Simulation summary

compound & symmetry & theory & remark & K/μ & longitudinal sound velocity [km/s] & transverse wave speed cT [km/s] & mean sound velocity vm [km/s] & Debye temperature TD [K] & amorphous limit of the lattice thermal conductivity [W/m-K] \\
\hline
La8Ag2Sn & C2/m & r2SCAN & metallic, and in good metals electrons carry most of the heat & 2.53 & 2.91 & 1.48 & 1.66 & 155 & 0.32 \\
Ti4Mo2Al3 & C2/m & r2SCAN & metallic, and in good metals electrons carry most of the heat & 2.23 & 6.47 & 3.43 & 3.83 & 453 & 1.2 \\
Y4RhGa3 & Pmm2 & r2SCAN & metallic, and in good metals electrons carry most of the heat & 2.67 & 4.35 & 2.18 & 2.44 & 255 & 0.60 \\
Fe5Sn & P-3m1 & r2SCAN & metallic, and in good metals electrons carry most of the heat & 2.67 & 5.14 & 2.57 & 2.88 & 363 & 1.0 \\
LiBH4 & Pnma & r2SCAN & - & 3.01 & 5.57 & 2.67 & 3.01 & 437 & 1.5 \\
CaMg5Pd2 & Immm & r2SCAN & metallic, and in good metals electrons carry most of the heat & 2.46 & 4.60 & 2.36 & 2.65 & 282 & 0.66 \\
L12 Hf3Al & - & r2SCAN & metallic, and in good metals electrons carry most of the heat & 1.60 & 4.23 & 2.47 & 2.74 & 300 & 0.69 \\
Gd5Y3O12 & I212121 & r2SCAN & - & 2.35 & 5.80 & 3.02 & 3.38 & 404 & 1.1 \\
Ta8Fe & I4/mmm & r2SCAN & metallic, and in good metals electrons carry most of the heat & 3.77 & 4.04 & 1.79 & 2.02 & 232 & 0.63 \\
Co3Rh2Pt2 & C2/m & r2SCAN & metallic, and in good metals electrons carry most of the heat & 2.60 & 4.93 & 2.49 & 2.79 & 351 & 0.99 \\
LaZrZn4 & P6/mmm & r2SCAN & metallic, and in good metals electrons carry most of the heat & 1.64 & 4.68 & 2.71 & 3.01 & 329 & 0.76 \\
La3AlSe2 & Immm & r2SCAN+rVV10 & metallic, and in good metals electrons carry most of the heat & 1.83 & 4.35 & 2.45 & 2.72 & 262 & 0.54 \\
Ti5Ga3 & I4/mcm & r2SCAN & metallic, and in good metals electrons carry most of the heat & 1.66 & 6.23 & 3.60 & 4.00 & 470 & 1.2 \\
Sc2Pd2Al & Immm & r2SCAN & metallic, and in good metals electrons carry most of the heat & 3.66 & 5.15 & 2.30 & 2.60 & 294 & 0.78 \\
Hf3Ni4Bi2Sb2 & I-42m & r2SCAN & - & 1.75 & 4.37 & 2.49 & 2.77 & 301 & 0.69 \\
La6SnS5 & C2/m & r2SCAN+rVV10 & metallic, and in good metals electrons carry most of the heat & 1.84 & 4.82 & 2.71 & 3.01 & 299 & 0.63 \\